{"compound": "Nb3O7F", "space_group": "Pnma", "method": "r²SCAN shifted to the HSE06 gap", "index of refraction for a-polarized light (589 nm)": 2.15, "n (E ∥ b, λ = 589 nm)": 2.20, "refractive index at 589 nm for light polarized along c": 2.23}
{"compound": "RbAgSe₃", "space_group": "C2/c", "method": "r²SCAN+rVV10 shifted to the HSE06 gap", "589 nm refractive index for polarization 31° off the c-axis": 2.42, "n (E ∥ b, λ = 589 nm)": 2.98, "refractive index for 589 nm light polarised at an angle of 46° to the a-axis": 4.30}
{"compound": "C₃₂H₂₂Cd₂N₆O₁₄", "space_group": "P-1", "method": "r²SCAN+rVV10 shifted to the HSE06 gap", "refractive index for 589 nm light polarised at an angle of 40° to the a-axis": 1.62, "refractive index at 589 nm in a direction 38° from the b axis": 1.80, "refractive index at 589 nm in a direction 53° from the b axis": 1.91}
{"compound": "C₂₈H₃₄N₈O₄Se₂", "space_group": "P-1", "method": "r²SCAN+rVV10 shifted to the HSE06 gap", "refractive index for 589 nm light polarised at an angle of 47° to the a-axis": 1.58, "589 nm refractive index for polarization 43° off the c-axis": 2.02, "refractive index for 589 nm light polarised at an angle of 43° to the a-axis": 2.20}
{"compound": "Rb₃Mg₂US₆", "space_group": "C2/m", "method": "r²SCAN+rVV10 shifted to the HSE06 gap", "n(589 nm, E ⊥ ab)": 2.15, "index of refraction for a-polarized light (589 nm)": 2.25, "n (E ∥ b, λ = 589 nm)": 2.25}
{"compound": "RbCmPo₂", "space_group": "R-3m", "method": "r²SCAN+rVV10 shifted to the HSE06 gap", "ordinary refractive index at 589 nm": 3.53, "refractive index at 589 nm for light polarized along c": 2.89}
{"compound": "Li2Y2NpS6", "space_group": "C2/m", "method": "r²SCAN shifted to the HSE06 gap", "index of refraction at 589 nm almost perpendicular to the ab-plane": 2.26, "refractive index for 589 nm light polarised at an angle of 3° to the a-axis": 2.43, "n (E ∥ b, λ = 589 nm)": 2.43}
{"compound": "C₃₀H₃₈N₆O₄", "space_group": "P-1", "method": "r²SCAN+rVV10 shifted to the HSE06 gap", "refractive index for 589 nm light polarised at an angle of 27° to the a-axis": 1.70, "refractive index at 589 nm in a direction 49° from the b axis": 1.73, "refractive index at 589 nm in a direction 42° from the b axis": 1.82}